{"formula": "strontium borophosphate (SrBPO5)", "sg": "P3121, #152", "xc": "DFT (r2SCAN)", "frequency of the strongest Raman-active phonon [cm^-1]": 959, "Raman peak area percent (strongest line)": 14, "scattering efficiency of the strongest Raman line [×10⁻⁹ per cm per sr]": 16, "combined scattering efficiency of all Raman-active modes [×10⁻⁹ per cm per sr]": 110, "mean ε∞": 2.72}
{"formula": "BaTb2ZnO5", "sg": "Pnma, #62", "xc": "DFT (r2SCAN)", "frequency of the strongest Raman-active phonon [cm^-1]": 411, "mean ε∞": 4.25}